Simulation summary

DFT-r2SCAN gives Sc2Zr2As3S (space group P4/mmm) a magnetic moment of 0.00 μB per formula unit.
DFT-PBE predicts that Mn2 Se1 Te1 (space group P-6m2, #187) (remark: not the ground state) has a magnetic moment per formula unit of 8.41 μB.
TM gives Co1 Pd5 (space group P-62m, #189) a magnetic moment of 3.83 μB per formula unit.
r2SCAN+rVV10 gives S11 Sc7 Zr2 (space group C2/m, #12) a magnetic moment per formula unit of 0.00 μB.